DFT results

When rhombohedral Hf2BF2 (No. 166) (NM calculation) is calculated with r2SCAN+rVV10, the ΔHf is -2.26 eV atom⁻¹.
We ran DFT-PBE on orthorhombic Au2PdNa6 (No. 71) and found that its ΔHf is -0.17 eV atom⁻¹.
We ran DFT (r2SCAN) on orthorhombic Zn2NiLi6Si3 (No. 44) and found that its ΔHf is -0.32 eV atom⁻¹.
When cubic PdNiRb2F6 (No. 225) is calculated with r2SCAN+U, the ΔHf is -2.40 eV atom⁻¹.
When Na2SnTeO6 (P21/c) is calculated with DFT (r2SCAN), the ΔHf is -1.64 eV atom⁻¹.
We ran DFT-PBEsol on orthorhombic ThCrS3 (No. 62) and found that its ΔHf is -1.44 eV atom⁻¹.
When HfCu2In (Fm-3m) is calculated with DFT-PBEsol, the ΔHf is -0.21 eV atom⁻¹.
We ran r2SCAN+U on triclinic NiRb4O5 (No. 2) and found that its ΔHf is -1.16 eV atom⁻¹.